Calculated properties

Formula & Space group & System & Theory & Electronic heat capacity coefficient [mJ/(mol K²)] \\
\hline
Ag1 Co1 La2 Mg1 & P4/mmm & - & PBEsol+DMFT & 7.645 \\
In1 Ru1 Zr2 & P4/mmm & under an applied pressure of 8 GPa & PBEsol+DMFT & 8.080 \\
NbFeIrNi & Pmmm & -4.5% biaxial strain in the (001) plane & PBEsol+DMFT & 15.544 \\
ZrNbSb & Pnma & (100) surface, 7.3 Å film & PBEsol+DMFT & 6.756 \\